Computed values

* ordered HfS0.5Se1.5 [Pmn2_1, orthorhombic]: HSE06+D3 volume of the conventional unit cell 302.8 Å³, number of atoms in the cell 12, volume per atom 25.23 Å³
* Ag2CuIn [I-4m2, tetragonal]: PET-MAD-S 1.6 (machine-learned potential) cell volume 134.7 Å³, number of formula units Z 2
* TaRh2Cu [P4/mmm, tetragonal]: DFT (r2SCAN) unit-cell volume (4 atoms) 56.02 Å³, volume per atom 14.00 Å³
* TaWC2 [Pmm2, orthorhombic]: PET-OMAD-S (machine-learned potential) volume of the conventional unit cell 43.12 Å³, number of formula units Z 1, volume per atom 10.78 Å³
* ordered Hg0.6Zn0.4S [R3m, rhombohedral]: hybrid DFT (HSE06) unit-cell volume (hexagonal axes) 705.6 Å³, number of atoms in the cell 30
* TiGe3 [Cmcm, orthorhombic]: DFT (r2SCAN) volume of the conventional unit cell (16 atoms) 268.2 Å³, volume per atom 16.76 Å³
* RuRh3 [Pm-3m]: DFT-PBEsol volume of the unit cell (4 atoms) 53.79 Å³
* CaYS2 [P63/mmc]: DFT (r2SCAN) unit-cell volume 176.7 Å³, number of atoms in the cell 8
* KCaZr2F11 [P-1]: DFT (r2SCAN) unit cell volume 248.6 Å³, number of atoms in the cell 15, volume per atom 16.57 Å³
* LiAgS [P42/ncm]: DFT (r2SCAN) unit-cell volume 226.2 Å³, number of formula units Z 4
* SrCaO2 [P4/mmm, tetragonal]: DFT-PBEsol cell volume 61.19 Å³, number of formula units Z 1
* BeHPO4·2H2O [P1, triclinic]: r2SCAN+rVV10 cell volume V 105.2 Å³, number of atoms in the cell 13
* CoNi2Cu [R-3m]: DFT (r2SCAN) unit-cell volume (hexagonal axes) 129.4 Å³, number of atoms in the cell 12
* cubic GeTe [Fm-3m]: SevenNet-l3i5 (machine-learned potential) unit cell volume 217.3 Å³, number of formula units Z 4
* MoTiS4 [Cmmm, orthorhombic]: GFN1-xTB (tight binding) unit-cell volume (Z = 2) 227.7 Å³, volume per atom 18.97 Å³
* BaCaHf2O6 [Fm-3m, cubic]: DFT (r2SCAN) unit cell volume 564.3 Å³, number of formula units Z 4